Simulation summary

[mBEEF] TiAgCo2 (P4/mmm, No. 123) (remark: doubtful: it relaxed to a cell whose proportions differ from the given one's by over 8%): cell volume = 55.09 Å³, number of atoms in the cell = 4
[HISS] Ti4Al (I4/m): volume of the unit cell = 166.7 Å³, number of atoms in the cell = 10
[SCAN] MgAs2 (I4_122, No. 98): volume of the unit cell = 287.3 Å³, number of atoms in the cell = 12, volume per atom = 23.94 Å³
[PBEsol] Pb2Hg2S3Te (Pmmm, No. 47): unit-cell volume (8 atoms) = 198.3 Å³
[RPBE] cubic spinel trigermanium tetranitride: cell volume (Z = 8) = 585.8 Å³
[r²SCAN] CsSb2F7 (C2, No. 5): volume of the unit cell = 400.6 Å³, number of atoms in the cell = 20, volume per atom = 20.03 Å³
[r2SCAN+SOC] Sc3AuAl2 (P4/mmm): unit cell volume (6 atoms) = 115.7 Å³, volume per atom = 19.28 Å³
[r2SCAN+D3(BJ)] La2SeF2Cl2 (R-3m, No. 166): unit-cell volume (hexagonal axes, Z = 3) = 474.5 Å³
[r²SCAN] molybdic anhydride (R3m, No. 160): cell volume V (hexagonal axes) = 170.9 Å³, number of formula units Z = 3
[PET-OMat-S (machine-learned potential)] C11b NbSi2 (I4/mmm): unit cell volume (Z = 2) = 89.28 Å³
[r²SCAN] CdZn5SSe5 (Cm, No. 8): unit cell volume (Z = 2) = 555.1 Å³
[PET-MAD-S 1.6 (machine-learned potential)] CaAg2InS4 (I-42m, No. 121): volume of the unit cell = 354.8 Å³, number of atoms in the cell = 16
[MS2] Ti3NbH8 (Pm-3m): unit cell volume = 87.41 Å³, number of formula units Z = 1
[HSE06+D3] chalcopyrite silver aluminum ditelluride: unit-cell volume (16 atoms) = 467.4 Å³
[PBEsol] InAl3As4 (P3m1): unit cell volume = 192.7 Å³, number of atoms in the cell = 8
[r²SCAN] ZnSe (P63mc): cell volume = 454.7 Å³, number of formula units Z = 10